Task: estimate the r²SCAN result for Cr$_4$Ga [R$\bar{3}$m].
Answer: formation energy -0.06 eV/atom

Task: estimate the r²SCAN result for C$_4$Ti$_3$V [R$\bar{3}$m].
Answer: formation energy -0.88 eV/atom

Q: What does r²SCAN give for Sc3CoNi [Pmmn]?
A: The formation energy is -0.23 eV/atom.

Q: What does GGA-PBEsol give for AlMg$_2$O$_8$Sc$_3$ [R$\bar{3}$m]?
A: The formation energy is -3.27 eV/atom.

Q: What does HSE give for Cu$_2$GeTe$_4$Zn [Pc]?
A: The formation energy is -0.30 eV/atom.

Q: What does r2SCAN+U give for MnO$_7$Sr$_3$Ti [I4mm]?
A: The formation energy is -3.03 eV/atom.

Task: estimate the HSE result for GaNSr$_2$ [Cmcm].
Answer: formation energy -0.40 eV/atom

Task: estimate the r2SCAN+rVV10 result for SnBiTe3 [P21/m].
Answer: formation energy -0.23 eV/atom